Calculated properties

With DFT-r2SCAN, we obtain for IOF3 (space group Cm) a density of 4.15 g/cm³, an energy above competing phases of 30 meV/atom and a cohesive energy of 2.60 eV/atom.
Calculations on H1 Rh1 Zn1 (space group P4/mmm) with DFT-r2SCAN yield a density of 9.31 g/cm³, an energy above competing phases of 95 meV/atom, a cohesive energy of 3.28 eV/atom and a states at Fermi level of 0.21 per eV per atom.
With DFT-PBEsol, we obtain for ScCuSn (space group P63mc) a density of 6.79 g/cm³ and a states at Fermi level of 0.18 per eV per atom.
Calculations on CaTi(BO3)2 (space group R-3) with r²SCAN+rVV10 yield a density of 3.30 g/cm³ and a cohesive energy of 6.77 eV/atom.
With DFT-r2SCAN, we obtain for Mo2O6·H2O (space group R3) a density of 3.42 g/cm³, an energy above competing phases of 12 meV/atom and a cohesive energy of 5.04 eV/atom.
With DFT-r2SCAN, we obtain for Sn1 Ti2 (space group P63/mmc) a density of 6.34 g/cm³, a cohesive energy of 4.40 eV/atom and a states at Fermi level of 0.35 per eV per atom.
Calculations on Al1 In3 Se5 Te1 (space group Pm) with r²SCAN+rVV10 yield a density of 5.44 g/cm³ and a cohesive energy of 3.43 eV/atom.
With DFT-r2SCAN, we obtain for LaRh2In2 (space group P4/nmm) a density of 8.63 g/cm³, a cohesive energy of 4.56 eV/atom and a states at Fermi level of 0.50 per eV per atom.
Calculations on In2 P4 Sr3 (space group Pnnm) with r²SCAN+rVV10 yield a density of 4.27 g/cm³, an energy above competing phases of -12 meV/atom and a cohesive energy of 3.84 eV/atom. In the lab, it shows a density of 4.28 g/cm³ (orthorhombic, X-ray density).
Calculations on CsCl-type ScAg with DFT-PBEsol yield a density of 6.557 g/cm³, a mean distance to the nearest neighbour of 2.929 Å, a lattice constant a of 3.382 Å and a mean distance from the Sc site to its 8 nearest neighbours of 2.929 Å. When it is measured, a = 3.412 Å (CsCl type, 298 K).
With DFT-r2SCAN, we obtain for Ga1 In1 Te2 (space group C2/m) a density of 5.27 g/cm³, an energy above competing phases of 19 meV/atom and a cohesive energy of 2.89 eV/atom.
Calculations on Co1 F6 Mn2 (space group C2/c) with r²SCAN+U yield a density of 4.69 g/cm³.